First-principles data

Ba2SbTe5 (I4mm) was studied in r2SCAN+rVV10, where its formation energy relative to the convex hull equals 110 meV per atom, its cohesive energy equals 3.48 eV/atom, its density of states at the Fermi level equals 0.25 per eV per atom, its band-structure Sommerfeld coefficient γ$_{band}$ equals 4.72 mJ/(mol K²), its ρ equals 5.71 g/cm^3 and its ΔH$_f$ (incl. SOC) equals -1.010 eV/atom.
tetragonal LaHf$_2$Ir$_2$ (I4/mmm) was studied in r²SCAN, where its formation energy relative to the convex hull equals 0.0 meV per atom, its cohesive energy equals 7.08 eV/atom, its density of states at the Fermi level equals 0.84 per eV per atom, its band-structure Sommerfeld coefficient γ$_{band}$ equals 9.90 mJ/(mol K²), its ρ equals 13.04 g/cm^3 and its ΔH$_f$ (incl. SOC) equals -0.910 eV/atom.
monoclinic Gd$_3$Sc$_2$S$_7$ (Cm) was studied in r²SCAN, where its formation energy relative to the convex hull equals 0.0 meV per atom, its cohesive energy equals 5.71 eV/atom, its density of states at the Fermi level equals 0.14 per eV per atom, its band-structure Sommerfeld coefficient γ$_{band}$ equals 4.0 mJ/(mol K²) and its ρ equals 5.02 g/cm^3.
rhombohedral YbU(BO$_3$)$_2$ (R$\bar{3}$) was studied in r2SCAN+U, where its formation energy relative to the convex hull equals 2 meV per atom, its density of states at the Fermi level equals 0.92 per eV per atom, its band-structure Sommerfeld coefficient γ$_{band}$ equals 21.8 mJ/(mol K²) and its ρ equals 7.01 g/cm^3.
Within r²SCAN, hexagonal Sr$_6$Sn$_2$Ge (P$\bar{6}$2m) is found to have a formation energy relative to the convex hull of 39 meV per atom, a cohesive energy of 3.03 eV/atom, a density of states at the Fermi level of 0.015 per eV per atom, a band-structure Sommerfeld coefficient γ$_{band}$ of 0.27 mJ/(mol K²), a ρ of 4.18 g/cm^3 and a ΔH$_f$ (incl. SOC) of -0.681 eV/atom.
orthorhombic CaPa$_2$F$_{11}$ (Ibam) was studied in r²SCAN, where its formation energy relative to the convex hull equals 36 meV per atom, its cohesive energy equals 5.87 eV/atom, its density of states at the Fermi level equals 0.57 per eV per atom, its band-structure Sommerfeld coefficient γ$_{band}$ equals 18.6 mJ/(mol K²), its ρ equals 4.88 g/cm^3 and its ΔH$_f$ (incl. SOC) equals -4.130 eV/atom.
Within r²SCAN, orthorhombic Ru$_5$IrGa$_6$ (Immm) is found to have a formation energy relative to the convex hull of 5 meV per atom, a cohesive energy of 5.00 eV/atom, a density of states at the Fermi level of 0.80 per eV per atom, a band-structure Sommerfeld coefficient γ$_{band}$ of 22.4 mJ/(mol K²), a ρ of 11.43 g/cm^3 and a ΔH$_f$ (incl. SOC) of -0.363 eV/atom.
MnCu3Au4 (Pmma) was studied in r²SCAN, where its formation energy relative to the convex hull equals 20 meV per atom, its cohesive energy equals 3.70 eV/atom, its density of states at the Fermi level equals 0.28 per eV per atom, its band-structure Sommerfeld coefficient γ$_{band}$ equals 5.28 mJ/(mol K²), its ρ equals 14.31 g/cm^3 and its ΔH$_f$ (incl. SOC) equals -0.138 eV/atom.
Within r²SCAN, CaPdZn (Pnma) is found to have a formation energy relative to the convex hull of 0.0 meV per atom, a cohesive energy of 3.20 eV/atom, a density of states at the Fermi level of 0.35 per eV per atom, a band-structure Sommerfeld coefficient γ$_{band}$ of 2.46 mJ/(mol K²) and a ρ of 5.88 g/cm^3.
Within r²SCAN, orthorhombic YbAuSn (Imm2) is found to have a formation energy relative to the convex hull of 0.0 meV per atom, a cohesive energy of 3.72 eV/atom, a density of states at the Fermi level of 0.64 per eV per atom, a band-structure Sommerfeld coefficient γ$_{band}$ of 4.50 mJ/(mol K²), a ρ of 11.55 g/cm^3 and a ΔH$_f$ (incl. SOC) of -0.835 eV/atom.
Within r²SCAN, monoclinic Cu$_2$Au$_3$Zn$_4$ (C2/m) is found to have a formation energy relative to the convex hull of 19 meV per atom, a cohesive energy of 2.83 eV/atom, a density of states at the Fermi level of 0.28 per eV per atom, a band-structure Sommerfeld coefficient γ$_{band}$ of 5.85 mJ/(mol K²), a ρ of 12.44 g/cm^3 and a ΔH$_f$ (incl. SOC) of -0.178 eV/atom.
Within r²SCAN, orthorhombic Sc$_3$Ag$_4$Ge$_2$Si$_2$ (Immm) is found to have a formation energy relative to the convex hull of 79 meV per atom, a cohesive energy of 4.10 eV/atom, a density of states at the Fermi level of 0.24 per eV per atom, a band-structure Sommerfeld coefficient γ$_{band}$ of 6.2 mJ/(mol K²) and a ρ of 6.45 g/cm^3.
cubic Ti$_6$PdPt (Pm$\bar{3}$) was studied in r²SCAN, where its formation energy relative to the convex hull equals 2 meV per atom, its cohesive energy equals 5.25 eV/atom, its density of states at the Fermi level equals 0.79 per eV per atom, its band-structure Sommerfeld coefficient γ$_{band}$ equals 14.88 mJ/(mol K²), its ρ equals 7.62 g/cm^3 and its ΔH$_f$ (incl. SOC) equals -0.520 eV/atom.
Within r²SCAN, hexagonal LuAgSn (P6$_3$mc) is found to have a formation energy relative to the convex hull of 0.0 meV per atom, a cohesive energy of 4.03 eV/atom, a density of states at the Fermi level of 0.13 per eV per atom, a band-structure Sommerfeld coefficient γ$_{band}$ of 0.93 mJ/(mol K²), a ρ of 9.76 g/cm^3 and a ΔH$_f$ (incl. SOC) of -0.548 eV/atom.
Sc11Ru4Sn9 (Cmmm) was studied in r²SCAN, where its formation energy relative to the convex hull equals 64 meV per atom, its cohesive energy equals 4.75 eV/atom, its density of states at the Fermi level equals 0.43 per eV per atom, its band-structure Sommerfeld coefficient γ$_{band}$ equals 24.2 mJ/(mol K²), its ρ equals 6.60 g/cm^3 and its ΔH$_f$ (incl. SOC) equals -0.633 eV/atom.
Within r²SCAN, Y3MnGa3 (C2/m) is found to have a formation energy relative to the convex hull of 9 meV per atom, a cohesive energy of 4.09 eV/atom, a density of states at the Fermi level of 0.47 per eV per atom, a band-structure Sommerfeld coefficient γ$_{band}$ of 7.77 mJ/(mol K²) and a ρ of 5.60 g/cm^3.